Calculated properties

Q: What does HSE06 + SOC give for n-type conduction in ordered Ba1.5Sr0.5SnO3 (P-3m1, No. 164)?
A: The maximum power factor per unit relaxation time (PF/τ) for Seebeck magnitudes ≥ 100 μV/K at 300 K is 7.2 ×10¹⁰ W/(m K² s).

Q: What does HSE06 + SOC give for n-type conduction in CdBeGe2P4 (I-4, No. 82)?
A: The maximum power factor per unit relaxation time (PF/τ) for Seebeck magnitudes ≥ 100 μV/K at 300 K is 8.3 ×10¹⁰ W/(m K² s).

Q: What does r2SCAN + SOC give for n-type conduction in BiSrO3 (C2/m, No. 12) (remark: The undoped crystal's own electrons and holes change the coefficient by 10 μV/K or more up to 10¹⁸ per cm³ at 600 K and up to 10¹⁹ at 900 K, and the second set's often at heavier doping and lower temperature too. Those values hang on the gap, and on giving electrons and holes the same relaxation time. r2SCAN usually makes a gap too narrow. HSE06 gives these bands a gap of 0.97 eV)?
A: The maximum power factor per unit relaxation time (PF/τ) for Seebeck magnitudes ≥ 100 μV/K at 300 K is 3.9 ×10¹⁰ W/(m K² s), the maximum power factor per unit relaxation time (PF/τ) for Seebeck magnitudes ≥ 100 μV/K at 600 K is 15 ×10¹⁰ W/(m K² s) and the maximum power factor per unit relaxation time (PF/τ) for Seebeck magnitudes ≥ 100 μV/K at 900 K is 37 ×10¹⁰ W/(m K² s).

Task: estimate the HSE06 + SOC result for n-type conduction in lanthanum yttrium oxide (Imma, No. 74).
Answer: maximum power factor divided by relaxation time at 300 K 4.0 ×10¹⁰ W/(m K² s), maximum power factor divided by relaxation time at 600 K 13 ×10¹⁰ W/(m K² s) and maximum power factor divided by relaxation time at 900 K 25 ×10¹⁰ W/(m K² s)

Task: estimate the HSE06 + SOC result for n-type conduction in delafossite copper gallium oxide.
Answer: maximum power factor divided by relaxation time at 300 K 2.9 ×10¹⁰ W/(m K² s), maximum power factor divided by relaxation time at 600 K 8.1 ×10¹⁰ W/(m K² s) and maximum power factor divided by relaxation time at 900 K 15 ×10¹⁰ W/(m K² s)

Task: estimate the HSE06 + SOC result for holes in InAsTe3 (P21/m).
Answer: maximum power factor divided by relaxation time at 300 K 21 ×10¹⁰ W/(m K² s), maximum power factor divided by relaxation time at 600 K 39 ×10¹⁰ W/(m K² s) and maximum power factor divided by relaxation time at 900 K 49 ×10¹⁰ W/(m K² s)

Q: What does HSE06 + SOC give for free holes in actinium oxychloride (P4/nmm, No. 129)?
A: The maximum power factor divided by relaxation time at 300 K is 37 ×10¹⁰ W/(m K² s), the maximum power factor divided by relaxation time at 600 K is 47 ×10¹⁰ W/(m K² s) and the maximum power factor divided by relaxation time at 900 K is 50 ×10¹⁰ W/(m K² s).

Task: estimate the r2SCAN + SOC result for holes in TaCl4 (C2/m) (remark: The undoped crystal's own electrons and holes change the coefficient by 10 μV/K or more up to 10¹⁹ per cm³ at 900 K, and the second set's often at heavier doping and lower temperature too. Those values, of which some even have their sign reversed, hang on the gap, and on giving electrons and holes the same relaxation time. r2SCAN usually makes a gap too narrow. HSE06 gives these bands a gap of 2.09 eV; The holes are so heavy that they may hop rather than move in bands, which the calculation assumes).
Answer: maximum power factor divided by relaxation time at 300 K 0.93 ×10¹⁰ W/(m K² s), maximum power factor divided by relaxation time at 600 K 0.48 ×10¹⁰ W/(m K² s) and maximum power factor divided by relaxation time at 900 K 0.32 ×10¹⁰ W/(m K² s)

Q: What does HSE06 + SOC give for n-type conduction in ScBi3S6 (R-3, No. 148)?
A: The maximum power factor divided by relaxation time at 300 K is 7.3 ×10¹⁰ W/(m K² s), the maximum power factor divided by relaxation time at 600 K is 11 ×10¹⁰ W/(m K² s) and the maximum power factor divided by relaxation time at 900 K is 11 ×10¹⁰ W/(m K² s).

Q: What does HSE06 + SOC give for n-type conduction in Sn2InBr5 (I4/mcm, No. 140)?
A: The maximum power factor per unit relaxation time (PF/τ) for Seebeck magnitudes ≥ 100 μV/K at 600 K is 18 ×10¹⁰ W/(m K² s).

Task: estimate the HSE06 + SOC result for holes in BiPtSbO6 (P-31c).
Answer: maximum power factor divided by relaxation time at 300 K 16 ×10¹⁰ W/(m K² s), maximum power factor divided by relaxation time at 600 K 25 ×10¹⁰ W/(m K² s) and maximum power factor divided by relaxation time at 900 K 29 ×10¹⁰ W/(m K² s)

Q: What does r2SCAN + SOC give for free holes in SnZnCu2SeS3 (P1, No. 1) (remark: The undoped crystal's own electrons and holes change the coefficient by 10 μV/K or more up to 10¹⁹ per cm³ at 600 K and up to 10¹⁹ at 900 K, and the second set's often at heavier doping and lower temperature too. Those values, of which some even have their sign reversed, hang on the gap, and on giving electrons and holes the same relaxation time. r2SCAN usually makes a gap too narrow. HSE06 gives these bands a gap of 1.16 eV)?
A: The maximum power factor per unit relaxation time (PF/τ) for Seebeck magnitudes ≥ 100 μV/K at 300 K is 16 ×10¹⁰ W/(m K² s).